Simulation summary

spinel CdFe2O4 (Fd-3m) was studied in PBEsol+DMFT at 600 K with no U on the anions, where its photon energy at α = 5 × 10⁴ cm⁻¹ for an insulator in DMFT equals 2.7 eV, its absorption coefficient at a wavelength of 633 nm from dynamical mean-field theory equals 1.1 per μm, its R(633 nm) from DMFT equals 14 %, its E_g (paramagnetic, DMFT optics) equals 1.3 eV and its α_sol (200 nm film, DMFT) equals 22.7 %. When it is measured, the band gap is 2.3 eV (n-type).